Computed values

We ran r2SCAN on Y2ScCrS6 in P21/c and found that its maximum spin moment within an atomic sphere is 2.70 Bohr magnetons and its total energy of the lowest non-AM ordering minus that of the lowest AM ordering is -0.7 meV per magnetic atom.